Simulation summary

[LAK] RbHgBr3 in Pm-3m: unit cell volume = 180.2 Å³, number of atoms in the cell = 5
[r²SCAN] Sc6Ta3C6S2Br in P-3m1, no. 164: conventional cell volume = 248.8 Å³, number of formula units Z = 1
[r²SCAN] Ba2Zn5O7 in Pmn21, no. 31: conventional cell volume (56 atoms) = 765.0 Å³, volume per atom = 13.66 Å³
[SCAN] ZrPtGe in F-43m: unit cell volume (12 atoms) = 229.7 Å³
[LAK] Ga2PN in P-4m2, no. 115: cell volume V = 64.03 Å³, number of atoms in the cell = 4
[r²SCAN] ScNbO4 in Pnc2, no. 30: cell volume (12 atoms) = 140.2 Å³, volume per atom = 11.68 Å³
[GGA-PBEsol] KBi4O6I in P6/mmm, no. 191: unit cell volume = 303.2 Å³, number of formula units Z = 1, volume per atom = 25.26 Å³
[HSE06] NiPd in R-3m, no. 166 (remark: doubtful): unit cell volume (hexagonal axes, Z = 6) = 164.2 Å³
[r²SCAN] CaLaAg2As2 in P-3m1, no. 164: cell volume V = 139.0 Å³, number of formula units Z = 1, volume per atom = 23.16 Å³
[Stillinger-Weber (force field)] Cd4S2SeTe in Amm2, no. 38: unit-cell volume = 442.5 Å³, number of atoms in the cell = 16
[r²SCAN] IrNiCuAl3 in Cmcm, no. 63: cell volume V = 313.8 Å³, number of formula units Z = 4
[GGA-PBEsol] CsGa5S8 in C2/m: unit cell volume = 606.1 Å³, number of formula units Z = 2